Calculated properties

According to r2SCAN meta-GGA, Li2HgO2 in R-3m has a calculated band gap of 2.5 eV.